## CrVO5 (Pnma)
r2SCAN+U results
vibrational free energy at 50 K: 78 meV per atom
vibrational free energy at 100 K: 77 meV per atom
vibrational free energy at 200 K: 68 meV per atom
vibrational free energy at 298 K: 53 meV per atom
vibrational free energy at 600 K: -29 meV per atom
vibrational free energy at 1000 K: -190 meV per atom

## Ca2Y3Pt4 (P21/c)
r2SCAN results
mean Bader atomic volume of calcium: 14.6 Å3
mean Bader atomic volume of yttrium: 15.6 Å3
mean Bader atomic volume of platinum: 34.1 Å3

## Ag2CdGeS4 (I-42m), +2% uniaxial strain along [100]
HSE06 results
mean atomic volume: 23.3 Å^3/atom

## Al3FeV12 (#47)
r2SCAN results
ρλ along the worst axis: 18.1 ×10⁻¹⁶ Ω m²
charge-current spin polarization Pj: -16 %

## Th2AmAs3 (Immm)
r2SCAN+rVV10 results
Am-site μ_spin magnitude (incl. SOC): 6.07 Bohr magnetons

## CrTi2N (#164), at the lattice parameters of Hf2CrN
PBEsol+DMFT results
largest long-lived d-shell local moment in the paramagnetic state: 4.417 Bohr magnetons
instantaneous d-shell moment (maximum over sites): 4.501 Bohr magnetons

## IrFe (#221)
r2SCAN results
compression modulus: 258 GPa

## LiEuPSe4 (Ama2)
r2SCAN+rVV10 results
compression modulus: 30 GPa

## Ag2IrO5 (C2/c)
r2SCAN results
interband part of Im ε(ω) at a photon energy of 3 eV: 3.3
interband part of Im ε(ω) at a photon energy of 5 eV: 2.9

## RuLaGeN (#129)
r2SCAN results
mean atomic volume: 17.4 Å^3/atom

## PdZr2Ge2 (#12)
r2SCAN results
second-order elastic constant C11: 219 GPa
second-order elastic constant C12: 129 GPa
second-order elastic constant C13: 96.6 GPa
second-order elastic constant C22: 208 GPa
second-order elastic constant C23: 118 GPa
second-order elastic constant C33: 227 GPa

## Zn4P6N12S (I-43m), S vacancy
r2SCAN with HSE06 band edges results
remark: further charges may be stable
zero-phonon energy for hole capture at a centre of charge +1: 2.91 eV
reorganisation energy λ for hole capture by a centre of charge +1: 1.50 eV
⟨ħω⟩ (h⁺ capture, initial q = +1): 31 meV
HR factor S, lower limit (h⁺ capture, charge state +1): 48.3
classical barrier for nonradiative hole capture in charge state +1: 0.34 eV
emission maximum assuming radiative hole capture by a center of charge +1: 1.42 eV

## MnVP (#62), (101) slab
r2SCAN results
E_vac − EF: 4.36 eV

## Mg2BaP2 (#164)
r2SCAN + spin-orbit coupling results
intrinsic conductivity per unit relaxation time (σ/τ) at T = 900 K: 0.0019 ×10¹⁸ per Ω m s

## ScAg2F5 (#71), at the lattice parameters of Ag2AlF5
r2SCAN results
lowest optical-branch frequency at the BZ center (negative for an imaginary mode): -174.1 cm^-1
orientationally averaged electronic relative permittivity εr,∞: 2.978
zero-frequency electronic refractive index (directional average): 1.726

## GaCuCo2Sc4 (#166)
r2SCAN results
second-order elastic constant C11: 177 GPa
second-order elastic constant C12: 58.8 GPa
second-order elastic constant C13: 45.5 GPa
second-order elastic constant C33: 189 GPa
second-order elastic constant C44: 51.2 GPa
second-order elastic constant C14: -14.9 GPa